Computed values

## divanadium phosphide (space group Pnma, orthorhombic)
r2SCAN results
SC transition temperature (mu star = 0.10): 5.3 K
SC transition temperature (mu star = 0.16): 2.1 K

## c-titanium disulfide
r2SCAN results
Ti 3d partial density of states at the Fermi level per eV per Ti atom: 0.037
S 3p partial density of states at the Fermi level per eV per S atom: 0.019

## BaCd$_2$As$_2$S$_6$ (space group Cmce, orthorhombic)
r2SCAN+rVV10 results
computed direct band gap: 1.87 eV

## Ag2Cu4Pt (space group Imm2)
PET-OMAD-S (machine-learned potential) results
bulk modulus: 153 GPa